DFT results

According to r²SCAN, scandium tantalate (space group C2/c) has a static k value of 26.4.